Simulation summary

compound, space group, system, method, remark, surface energy σ [J/m²]
orthorhombic Ba3OTe, Pnma, (001)-oriented surface, r2SCAN+rVV10, -, 0.4
hexagonal LiBa2Si3, P6/mmm, (10-10)-oriented surface, PBE, -, 0.7
trigonal Si3C, P3m1, "(11-20)-oriented surface, 6.8 Å film", PBEsol, doubtful: it includes the strain energy of another functional's geometry, 0.8
orthorhombic ordered TaAs0.5P0.5, Imm2, "(010)-oriented surface, 5.1 Å film", SevenNet-0 (machine-learned potential), -, 1.9
orthorhombic ordered Hf0.5Ti0.5O2, Pmn21, "(100)-oriented surface, 7.8 Å film", PBEsol, -, 0.5
tetragonal CsIrPb4, P4/nbm, "(001)-oriented surface, another cut", PBE, -, 0.2
monoclinic ordered In0.75Ga0.25P0.5As0.5, Cm, "(010)-oriented surface, 4.2 Å film", PBE, doubtful: it includes the strain energy of another functional's geometry, 0.4
orthorhombic TiW5, Cmmm, "(010)-oriented surface, 6.7 Å film", PET-MAD-S 1.6 (machine-learned potential), -, 3.5
YScPd2, Fm-3m, (110) surface, r²SCAN, -, 1.1
3R-LaCuO2, -, "(11-20)-oriented surface, 3.8 Å film", PET-MAD-S 1.6 (machine-learned potential), -, 0.8
CuAgBr2, R3m, "(11-20) surface, 6.1 Å film", PBEsol, -, 0.0